DFT results

## KLi₃Te₂ (C2/m)
DFT (r2SCAN) results
volume of the conventional unit cell: 665.8 Å³
number of formula units Z: 4

## Ni₄Sb (C2/c)
DFT (r2SCAN) results
volume of the conventional unit cell (Z = 4): 242.6 Å³

## Mg₂ZrGeN₄ (Cm)
DFT (PBEsol) results
unit cell volume (16 atoms): 243.5 Å³
volume per atom: 15.22 Å³

## Sc6AsPS4 (C2/m)
DFT (r2SCAN) results
volume of the unit cell: 440.6 Å³
number of atoms in the cell: 24

## AgTi₂As₃ (P4̄m2)
DFT-LDA results
unit cell volume (Z = 1): 98.19 Å³
volume per atom: 16.37 Å³

## InVF6 (P-31c)
r2SCAN+U results
unit cell volume (Z = 2): 210.1 Å³

## scandium tantalate (C2/m)
MACE-MPA-0 (machine-learned potential) results
conventional cell volume: 337.0 Å³
number of atoms in the cell: 24

## CuAuIn₂S₄ (Fmm2)
DFT (r2SCAN) results
cell volume V (32 atoms): 730.6 Å³